Cs3Rb2CuSb2 in R-3m; DFT-HSE06; calculated bandgap energy: 1.38 eV
Be2SnSiAs4 in I-4; HSE06 + spin-orbit coupling; undoped Seebeck coefficient at 900 K: 48 μV/K
YCu2In in P6_3/mmc, #194; DFT-r2SCAN; reflectivity (450 nm): 45 %; reflectivity (550 nm): 43 %; reflectivity (633 nm): 38 %; reflectivity (650 nm): 37 %
Ga4OSe4 in Amm2, #38; DFT-r2SCAN; formation enthalpy: -0.90 eV atom⁻¹